DFT results

K2Ga3Te4 (R-3m) by r2SCAN+rVV10 => total spin moment 0.00 μB/formula unit
tetragonal BiNpLi (P4/nmm, #129) by DFT (r2SCAN) => total magnetic moment 4.9 μB/formula unit
hexagonal Fe5ZrSi3 (P63/m, #176) by DFT (r2SCAN) (remark: the magnetic order is undecided) => magnetic moment 2.53 μB per formula unit
tetragonal InFe2Ti (P4/mmm, #123) by DFT (LDA) => M_tot 2.70 μB per formula unit
rhombohedral manganese(III) oxide (R-3, #148) by hybrid DFT (HSE06) (remark: other calculations of this phase find no net moment) => total spin moment per formula unit 8.0 μB
Zr8N8HI8 (Pmm2) by r2SCAN+rVV10 => net moment per formula unit 0.00 μB
Tl2VBr2Cl4 (Fmmm) by r2SCAN+rVV10 => total spin moment per formula unit 0.00 μB
hexagonal Laves phase Os2La by r2SCAN+rVV10 => total spin moment 0.00 μB per formula unit
monoclinic PdZn4O5 (P2/m, #10) by DFT (r2SCAN) => magnetic moment 0.00 μB/formula unit
tetragonal Al2Ni3 (P4/mmm, #123) by DFT-PBEsol => total magnetic moment 0.09 μB per formula unit
orthorhombic CoY4 (Fdd2, #43) by DFT (r2SCAN) (remark: the magnetic order is undecided) => magnetic moment 0.83 μB/formula unit
BaHfSeS2 (P212121) by r2SCAN+rVV10 => magnetic moment 0.00 μB/formula unit
orthorhombic Pt2Ca2Ge (Immm, #71) by DFT-PBE => net magnetic moment 0.00 μB/formula unit
tetragonal Co3Fe (I4/mmm, #139) by DFT (LDA) => magnetic moment per formula unit 7.12 μB
wurtzite-stannite SnHgAg2S4 by r2SCAN+rVV10 => total spin moment 0.00 μB per formula unit
cubic Rh7Ti (Fm-3m, #225) by DFT-PBE => total spin moment 0.00 μB per formula unit